Simulation summary

formula; space group; theory; result
Ni4PdAlAs; P4/mmm; r2SCAN meta-GGA; "unsigned quadrupole coupling constant (QCC) of Al 0.430 MHz; highest nuclear quadrupole resonance frequency of aluminum 0.129 MHz; As-site Vzz 3.26 ×10²¹ V/m²; ηQ(As) 0.00; unsigned quadrupole coupling constant (QCC) of As 24.5 MHz; highest nuclear quadrupole resonance frequency of arsenic 12.3 MHz"
GdLaO2Cl2; P4mm; r2SCAN meta-GGA; "unsigned quadrupole coupling constant (QCC) of Gd 444 MHz; highest nuclear quadrupole resonance frequency of gadolinium 222 MHz; O-site Vzz -1.14 ×10²¹ V/m²; ηQ(O) 0.78; unsigned quadrupole coupling constant (QCC) of O 0.703 MHz; highest nuclear quadrupole resonance frequency of oxygen 0.193 MHz"
MoZn; P21/m; r2SCAN meta-GGA; "unsigned quadrupole coupling constant (QCC) of Zn 11.4 MHz; highest nuclear quadrupole resonance frequency of zinc 3.02 MHz"
Al5GaTi2; Pbam; r2SCAN meta-GGA; "unsigned quadrupole coupling constant (QCC) of Ga 20.5 MHz; highest nuclear quadrupole resonance frequency of gallium 10.3 MHz"